Crystal & Symmetry & Theory & Total spin moment [μB per formula unit] \\
\hline
Ga₂MgSiN₄ & Pmn2₁ & r2SCAN+rVV10 & 0.00 \\
Y₃PSe₂ & Immm & r2SCAN & 0.00 \\